Computed values

r2SCAN run on FeZn3 (Pm-3m) finished: unit cell volume = 52.04 Å³, number of atoms in the cell = 4
r2SCAN run on cubic Co3In7 (Im-3m, no. 229) finished: unit cell volume = 798.0 Å³, number of formula units Z = 4, volume per atom = 19.95 Å³
r2SCAN+SOC run on trigonal Ga2Al2P3As (P3m1, no. 156) finished: unit cell volume = 168.0 Å³, number of formula units Z = 1
r2SCAN run on CaTiC (P-3m1) finished: volume of the unit cell = 108.7 Å³, number of formula units Z = 2, volume per atom = 18.11 Å³
r2SCAN+rVV10 run on P2Te4O13 (P21/c) finished: cell volume V (76 atoms) = 1038 Å³
r2SCAN+rVV10 run on hexagonal ordered BaTe0.5S0.5 (P63/mmc, no. 194) finished: unit cell volume = 302.1 Å³, number of atoms in the cell = 8, volume per atom = 37.76 Å³
LDA run on cubic perovskite STO finished: unit cell volume = 57.63 Å³, number of formula units Z = 1, volume per atom = 11.53 Å³
PET-OMAD-S (machine-learned potential) run on rhombohedral SrBaNH (R3m, no. 160) finished: volume of the unit cell (hexagonal axes) = 252.3 Å³, number of formula units Z = 3, volume per atom = 21.03 Å³
r2SCAN run on rhombohedral HgIn4Sb4S (R3m, no. 160) finished: cell volume (hexagonal axes, 30 atoms) = 1007 Å³, volume per atom = 33.58 Å³
HSEsol run on Ba16HfTi7Se32 (Cm) finished: unit cell volume = 3437 Å³, number of formula units Z = 2
r2SCAN run on trigonal Na3ScIr2O9 (P-3m1, no. 164) finished: unit-cell volume (Z = 1) = 177.4 Å³
r2SCAN+rVV10 run on triclinic LiNp2I8 (P-1, no. 2) finished: volume of the unit cell = 467.0 Å³, number of formula units Z = 1
PET-OMAD-S (machine-learned potential) run on GeSc2SeTe2S (Imm2) finished: conventional cell volume = 349.3 Å³, number of atoms in the cell = 14
PBEsol run on hexagonal Li2Ga (P-62m, no. 189) (remark: doubtful) finished: unit cell volume (9 atoms) = 141.0 Å³
r2SCAN+U run on triclinic Cr7V3O16 (P1, no. 1) finished: volume of the unit cell (Z = 1) = 258.2 Å³, volume per atom = 9.930 Å³
PBEsol run on orthorhombic SrCaTiMnO6 (Pmmm, no. 47) finished: unit cell volume = 110.4 Å³, number of formula units Z = 1